DFT results

Task: estimate the HSE06 result for MgSn2ZnSe4 (space group P-42m).
Answer: volume of the unit cell (8 atoms) 247.5 Å³

Task: estimate the LDA result for Sn<sub>2</sub>Bi<sub>2</sub>STe<sub>4</sub> (space group R3m, no. 160).
Answer: volume of the conventional unit cell (hexagonal axes, 27 atoms) 834.6 Å³ and volume per atom 30.91 Å³

Task: estimate the r2SCAN+rVV10 result for C16H20AuN4NaO4S6 (space group P-1).
Answer: unit cell volume (52 atoms) 576.2 Å³

Task: estimate the r2SCAN result for Ni<sub>5</sub>In<sub>3</sub> (space group Cmcm, no. 63).
Answer: unit-cell volume 457.0 Å³ and number of atoms in the cell 32

Q: What does PBE give for LaPbAlTiO<sub>6</sub> (space group F-43m, no. 216)?
A: The cell volume (Z = 4) is 470.7 Å³.

Task: estimate the r2SCAN result for Tl<sub>2</sub>Cu<sub>2</sub>SnS<sub>4</sub> (space group Ibam, no. 72).
Answer: unit-cell volume (36 atoms) 828.4 Å³

Q: What does Tersoff (force field) give for SiGe (space group Pm)?
A: The volume of the unit cell is 170.2 Å³ and the number of formula units Z is 4.

Task: estimate the SevenNet-l3i5 (machine-learned potential) result for Co5GaAl4 (space group P4/mmm).
Answer: unit cell volume 117.0 Å³ and number of atoms in the cell 10

Q: What does PBEsol give for HgF2 (space group Fm-3m)?
A: The conventional cell volume is 170.8 Å³, the number of atoms in the cell is 12 and the volume per atom is 14.23 Å³.

Q: What does r2SCAN+U give for NiFeHfO<sub>5</sub> (space group Pbam, no. 55)?
A: The unit cell volume (32 atoms) is 322.9 Å³.

Task: estimate the r2SCAN+U result for NaCoAlF<sub>6</sub> (space group R3, no. 146).
Answer: volume of the conventional unit cell (hexagonal axes, 27 atoms) 319.1 Å³ and volume per atom 11.82 Å³

Task: estimate the PBEsol result for TiGeSi<sub>2</sub>O<sub>8</sub> (space group Immm, no. 71).
Answer: cell volume V (24 atoms) 212.2 Å³

Task: estimate the Stillinger-Weber (force field) result for CdTe (space group Pnma, no. 62).
Answer: conventional cell volume (8 atoms) 325.3 Å³ and volume per atom 40.66 Å³

Task: estimate the r2SCAN result for LaB<sub>2</sub>O<sub>4</sub>Br (space group P-1, no. 2).
Answer: volume of the unit cell (Z = 2) 225.9 Å³

Q: What does r2SCAN give for LiPdF<sub>5</sub> (space group C2/c, no. 15)?
A: The volume of the conventional unit cell (28 atoms) is 371.8 Å³.

Task: estimate the PBE result for fcc Pt.
Answer: unit cell volume (4 atoms) 62.31 Å³ and volume per atom 15.58 Å³

Q: What does r2SCAN+U give for La<sub>10</sub>Zn<sub>6</sub>O<sub>21</sub> (space group Fmm2, no. 42)?
A: The cell volume (Z = 4) is 2075 Å³ and the volume per atom is 14.02 Å³.

Task: estimate the PBEsol result for Cd<sub>2</sub>HgH<sub>6</sub> (space group Immm, no. 71).
Answer: cell volume V 201.3 Å³ and number of atoms in the cell 18

Q: What does vdW-DF-cx give for α-BeSO<sub>4</sub>?
A: The volume of the unit cell is 139.6 Å³, the number of formula units Z is 2 and the volume per atom is 11.63 Å³.

Task: estimate the LDA result for AsInS<sub>2</sub> (space group R3m, no. 160) (remark: doubtful: it relaxed to a cell whose proportions differ from the given one's by over 8%).
Answer: unit cell volume (hexagonal axes, 12 atoms) 250.9 Å³ and volume per atom 20.91 Å³

Task: estimate the PET-OMAD-S (machine-learned potential) result for hcp Re.
Answer: unit cell volume 29.12 Å³ and number of atoms in the cell 2

Task: estimate the PET-MAD-S 1.6+D3(BJ) (machine-learned potential) result for InSc<sub>2</sub>N<sub>3</sub> (space group Immm, no. 71).
Answer: unit-cell volume 139.5 Å³ and number of atoms in the cell 12

Q: What does LDA give for GeSiN<sub>2</sub>O (space group Cc, no. 9)?
A: The unit cell volume is 254.7 Å³ and the number of atoms in the cell is 20.

Task: estimate the r2SCAN result for polar orthorhombic HfO<sub>2</sub> (space group Pca2<sub>1</sub>, no. 29).
Answer: unit-cell volume (Z = 4) 133.5 Å³